## rhombohedral Bi1 Rb1 S1 Se1 (space group No. 160)
r2SCAN+rVV10 shifted to the HSE06 gap results
calculated absorption threshold measured from the band-gap energy: 0.56 eV
direct absorption onset at α = 10 μm⁻¹: 2.67 eV
α_direct at λ = 589 nm: 0.00 per μm
maximum theoretical PV efficiency for a 0.5-micrometer-thick absorber (direct absorption only): 10.6 %

## rhombohedral Mg1 O8 Sc4 Zn1 (space group No. 160), same cell size and shape as MgZnGa4O8
DD-r2SCANH results
calculated direct gap E_g,dir: 6.838 eV

## tetragonal Co2 Ir1 Ti1 (space group No. 123)
DFT-PBEsol results
C13: 194.4 GPa
C33: 400.2 GPa
C44: 194.3 GPa
polarization-averaged intraband plasma energy: 5.211 eV
free-carrier plasma energy in the ab plane: 4.859 eV
Drude plasma energy ħω_p along the c axis: 5.853 eV

## monoclinic In1 Sb1 Sn1 (space group No. 8)
r2SCAN+rVV10 results
volume: 27.4 A^3/atom

## hexagonal Gd1 Rh3 Si2 (space group No. 191)
DFT-r2SCAN results
V_zz(Gd): 7.98 ×10²¹ V/m²
asymmetry parameter of the electric field gradient at Gd: 0.00
abs(C_Q) for Gd: 245 MHz
position of the highest-frequency peak in the gadolinium NQR spectrum: 123 MHz
V_zz(Rh): 4.12 ×10²¹ V/m²
asymmetry parameter of the electric field gradient at Rh: 0.01

## orthorhombic Ba1 Cu1 O5 Y2 (space group No. 62)
r2SCAN shifted to the HSE06 gap results
static refractive index n(0): 1.99
electronic dielectric constant: 3.97
index of refraction n for 589 nm light: 2.04
optical birefringence (λ → ∞): 0.075
birefringence (λ = 589 nm): 0.096
reciprocal dispersive power: 29

## cubic In1 Rh6 Y12 (space group No. 204)
DFT-r2SCAN results
number of interstitial electrons per formula unit: 1.30

## monoclinic Ba5 Pu1 S6 (space group No. 12)
r2SCAN+rVV10 results
enthalpy of formation: -2.35 eV atom⁻¹

## rhombohedral Bi2 Pa1 Rb1 (space group No. 166)
r2SCAN+rVV10 results
occupied Bi 6s band centre relative to the VBM: -9.71 eV
Bi 6p orbital occupancy per atom: 3.6
occupied Bi 6p band centre relative to the VBM: -1.19 eV

## rhombohedral C1 Sb1 Y2 (space group No. 166)
DFT-r2SCAN results
antimony 5p band centre (filled states only, Fermi level at zero): -2.51 eV

## trigonal Bi2 Ca4 O9 (space group No. 165), electron transport
r2SCAN + SOC results
peak τ-scaled power factor σS²/τ at room temperature: 2.9 ×10¹⁰ W/(m K² s)
peak τ-scaled power factor σS²/τ at 600 K: 7.4 ×10¹⁰ W/(m K² s)
peak τ-scaled power factor σS²/τ at 900 K: 11 ×10¹⁰ W/(m K² s)

## cation-ordered wurtzite Zn3WN4
DFT-HSE06 results
volume: 12.3 A^3/atom

## orthorhombic Al6 Mn3 Nb2 V1 (space group No. 44)
HISS results
volume: 13.3 A^3/atom

## tetragonal Au2 Mn1 Zn5 (space group No. 139)
DFT-r2SCAN results
fractional change in magnetic moment per fractional change in volume: 0.75
K: 106 GPa

## tetragonal Fe1 In1 Mn2 (space group No. 123)
AM05 results
net spin moment: 1.86 Bohr magnetons per atom

## amorphous Te52Se27Ge21
r2SCAN+rVV10 results
remark: a learned potential made the glass
density: 5.038 g cm⁻³
modulus of elasticity in tension: 18.782 GPa
mean coordination number: 2.500
bond length (mean): 2.581 angstrom
formation energy: -0.025 eV atom⁻¹